Simulation summary

Formula, Space group, Functional, Result
HfPtSi, "Pnma, #62", PBEsol, shear modulus (Hill average) 111.2 GPa; Young's modulus (Hill average) 283.4 GPa; Poisson's ratio (Hill average) 0.275; longitudinal speed of sound in a polycrystal 5.035 km/s; transverse speed of sound in a polycrystal 2.806 km/s; elastic Debye temperature 371.1 K
TiWTaAl, "F-43m, #216", EAM (force field), shear modulus (Hill average) 47.85 GPa; Young's modulus (Hill average) 130.2 GPa; elastic constant C11 189.7 GPa; elastic constant C12 138.5 GPa; elastic constant C44 72.66 GPa; Poisson's ratio (Hill average) 0.360